Formula	Space group	Method	Result
Fr$_2$LiMoBr$_6$	Fm$\bar{3}$m	r2SCAN+U+rVV10	magnetic moment per atom 0.00 μ_B/atom
LiPa2O5	C2/c	r²SCAN	number of electrons in occupied 6d states per Pa atom 1.5; mean energy of the filled protactinium 6d states measured from the Fermi level -6.49 eV; number of electrons in occupied 5f states per Pa atom 1.5; mean energy of the filled protactinium 5f states measured from the Fermi level -3.77 eV; number of electrons in occupied 2p states per O atom 4.7; mean energy of the filled oxygen 2p states measured from the Fermi level -5.41 eV